Compound; Symmetry; Functional; Remark; FM stabilisation energy against the most favourable competing order [meV per magnetic atom]
Mn2FeO4; C2/c; DFT-r2SCAN; -; -172
orthorhombic BaNi4S4; #65; DFT-r2SCAN; the magnetic order is undecided; 4
orthorhombic Ce2W9O27; #47; DFT-r2SCAN; the magnetic order is undecided; -1